Calculations on EuBa$_{2}$B$_{6}$O$_{12}$ (space group R$\bar{3}$, no. 148) with r2SCAN yield an E above hull of 4 meV atom⁻¹, a cohesive energy of 6.58 eV per atom and a ρ$_{calc}$ of 4.09 g/cc.
Calculations on Bi2ClIrSe4 (space group C2/m) with r2SCAN+rVV10 yield an E above hull of 37 meV atom⁻¹, a cohesive energy of 3.63 eV per atom, a ρ$_{calc}$ of 8.37 g/cc and a formation energy E$_{f}$ calculated with spin–orbit coupling (SOC) of -0.476 eV per atom.
With r2SCAN+rVV10, we obtain for Cs3NaAg2Bi2 (space group Pm) an E above hull of 46 meV atom⁻¹, a cohesive energy of 2.23 eV per atom, a ρ$_{calc}$ of 5.55 g/cc and a formation energy E$_{f}$ calculated with spin–orbit coupling (SOC) of -0.356 eV per atom.
Calculations on CdMoSbO6 (space group P42nm) with r2SCAN+U yield an E above hull of 68 meV atom⁻¹, a ρ$_{calc}$ of 6.47 g/cc and a formation energy E$_{f}$ calculated with spin–orbit coupling (SOC) of -1.703 eV per atom.
With r2SCAN+rVV10, we obtain for C$_{12}$H$_{8}$CdN$_{8}$S$_{2}$ (space group P$\bar{1}$, no. 2) an E above hull of 263 meV atom⁻¹, a cohesive energy of 5.00 eV per atom and a ρ$_{calc}$ of 2.05 g/cc.
With r2SCAN+rVV10, we obtain for C$_{8}$H$_{8}$I$_{2}$ (space group P2$_{1}$/c, no. 14) an E above hull of 130 meV atom⁻¹, a cohesive energy of 4.64 eV per atom, a ρ$_{calc}$ of 2.62 g/cc and a formation energy E$_{f}$ calculated with spin–orbit coupling (SOC) of -0.011 eV per atom.
When Mg3BN3 (hexagonal, Mg3BN3(I), low-pressure phase, P63/mmc) is measured, the density is 2.39 g/cm³. With r2SCAN, we obtain for Mg3BN3 (space group P4/mmm) an E above hull of 65 meV atom⁻¹, a cohesive energy of 4.66 eV per atom and a ρ$_{calc}$ of 2.80 g/cc.
Calculations on C7H5N3O6 (space group P-1) with r2SCAN+rVV10 yield an E above hull of 670 meV atom⁻¹, a cohesive energy of 4.72 eV per atom and a ρ$_{calc}$ of 1.80 g/cc.
With r2SCAN, we obtain for TlKCs$_{2}$F$_{6}$ (space group Fm$\bar{3}$m, no. 225) an E above hull of 0.0 meV atom⁻¹, a cohesive energy of 3.64 eV per atom, a ρ$_{calc}$ of 4.99 g/cc and a formation energy E$_{f}$ calculated with spin–orbit coupling (SOC) of -2.675 eV per atom.
Calculations on MgB$_{2}$S$_{4}$O$_{16}$ (space group C2/c, no. 15) with r2SCAN yield an E above hull of 0.0 meV atom⁻¹, a cohesive energy of 4.87 eV per atom and a ρ$_{calc}$ of 2.63 g/cc.
With r2SCAN+U, we obtain for Np$_{3}$RbO$_{9}$ (space group P1, no. 1) an E above hull of 35 meV atom⁻¹ and a ρ$_{calc}$ of 6.74 g/cc.
With r2SCAN+U+rVV10, we obtain for FeTlRbCl$_{5}$ (space group C2/c, no. 15) an E above hull of 74 meV atom⁻¹, a ρ$_{calc}$ of 3.56 g/cc and a formation energy E$_{f}$ calculated with spin–orbit coupling (SOC) of -1.337 eV per atom.
With r2SCAN+rVV10, we obtain for ZrSc$_{3}$Rb$_{3}$Se$_{8}$ (space group R$\bar{3}$m, no. 166) an E above hull of 1 meV atom⁻¹, a cohesive energy of 4.67 eV per atom and a ρ$_{calc}$ of 4.34 g/cc.
Calculations on Sr$_{6}$N$_{3}$BrF$_{2}$ (space group P$\bar{3}$m1, no. 164) with r2SCAN yield an E above hull of 6 meV atom⁻¹, a cohesive energy of 4.23 eV per atom and a ρ$_{calc}$ of 4.60 g/cc.
With r2SCAN, we obtain for Rb$_{2}$SiP$_{4}$O$_{13}$ (space group P$\bar{1}$, no. 2) an E above hull of 0.0 meV atom⁻¹, a cohesive energy of 5.32 eV per atom and a ρ$_{calc}$ of 3.15 g/cc.
With r2SCAN+rVV10, we obtain for Nb$_{2}$Cs$_{3}$Cl$_{9}$ (space group P6$_{3}$/mmc, no. 194) an E above hull of 0.0 meV atom⁻¹, a cohesive energy of 3.99 eV per atom and a ρ$_{calc}$ of 3.71 g/cc.